DFT results

When magnesium metaphosphate in C2/c, no. 15 is calculated with r2SCAN, the rms displacement at 298 K (Mg, a) is 0.080 Å, the rms displacement at 298 K (Mg, b) is 0.077 Å, the rms displacement at 298 K (Mg, c) is 0.078 Å, the rms displacement at 298 K (P, a) is 0.072 Å, the rms displacement at 298 K (P, b) is 0.069 Å and the rms displacement at 298 K (P, c) is 0.075 Å.
When the Ba(3d5/2) photoemission peak of Ba5Ru2O10 in P6_3/mmc, no. 194 is calculated with HSE06, the binding energy from the valence band top is 773.85 eV.
When NbSbTe4 in Cmc2_1, no. 36 is calculated with r2SCAN+rVV10, the band centre from the Fermi level (filled shells, Te 5s) is -11.60 eV, the electrons per atom (filled shells, Te 5p) is 4.1 and the band centre from the Fermi level (filled shells, Te 5p) is -3.29 eV.
We ran r2SCAN+rVV10 on Cs2PoI6 in Fm-3m, no. 225 and found that its mean Bader basin volume (Cs) is 41.7 Å³, its mean Bader basin volume (Po) is 23.7 Å³ and its mean Bader basin volume (I) is 50.4 Å³.
We ran r2SCAN with HSE06 band edges on substitutional Nb on the Ti site in Mg6TiO8 in Fm-3m, no. 225 (remark: further charges may be stable) and found that its emission width at 300 K (hole capture at charge 0) is 0.71 eV.
When C28H16N4O2S2 in P-1 is calculated with r2SCAN+rVV10 shifted to the HSE06 gap, the refractive index at 589 nm (at 28° from b) is 1.54, the refractive index at 589 nm (at 30° from a) is 1.15 and the refractive index at 589 nm (at 27° from c) is 2.18.
When La8Sn2Ge in C2/m is calculated with r2SCAN, the states at Fermi level with spin-orbit coupling is 1.04 per eV per atom.
When the TiP-type hafnium phosphide (10-10) surface in P6_3/mmc, no. 194 (P (out of Hf2P) termination above 2 Hf (out of Hf2P) and 2 P) is calculated with r2SCAN, the surface energy is 1.45 J/m².
When Ni6AlGe in P4/mmm is calculated with r2SCAN, the resistivity times mean free path along worst axis is 15.6 ×10⁻¹⁶ Ω m² and the spin polarisation of current is 0.0 %.
We ran PET-OMAD-S (machine-learned potential) on La12AgAu2Zn6Al3 in C2, no. 5 (remark: doubtful: this method may have relaxed the cell to another structure than the given one) and found that its formation energy is -0.45 eV per atom.
When an Y-on-Hf antisite defect in Y4Hf3O12 in P-1, no. 2 (lattice site 2i, frac. coords [0.11, 0.14, 0.91]) is calculated with r2SCAN with HSE06 band edges, the zero phonon line (electron capture at charge 0) is 4.98 eV, the relaxation energy (electron capture at charge 0) is 1.39 eV, the mean phonon energy (electron capture at charge 0) is 56 meV, the lower bound on the Huang Rhys factor (electron capture at charge 0) is 24.6, the classical barrier to nonradiative capture (electron capture at charge 0) is 2.33 eV and the emission peak if radiative (electron capture at charge 0) is 3.59 eV.
We ran r2SCAN on sodium trithiophosphate in Cmc2_1, no. 36 (at T = 300 K) and found that its median speed (heat carriers) is 2.3 km/s.